formula  space group  case  theory  result
MnPtGeO6  P-31c, no. 163  T/K = 600  r²SCAN+U  κph ∥ a 7.0 W m⁻¹ K⁻¹; κL along b 7.0 W m⁻¹ K⁻¹; lattice thermal conductivity κl in the c direction 5.5 W m⁻¹ K⁻¹
KNbO3  Amm2  electrons  r²SCAN+SOC  highest power factor normalised by the relaxation time at 300 K 12 ×10¹⁰ W/(m K² s); highest power factor normalised by the relaxation time at 600 K 37 ×10¹⁰ W/(m K² s); highest power factor normalised by the relaxation time at 900 K 67 ×10¹⁰ W/(m K² s)
hexagonal CoO(10-10) slab  -  on: cation  r2SCAN meta-GGA  adsorption energy of H2O at a cation site -1.07 eV; adsorption energy of NH3 at a cation site -1.31 eV; adsorption energy difference (H2O minus NH3) at a metal or metalloid cation site 0.24 eV
cubic antiperovskite Ca3AuN(110) slab  -  half a layer of Ca termination above CaAuN  r2SCAN meta-GGA  Δz of surface Ca (positive away from the slab center) -0.35 Å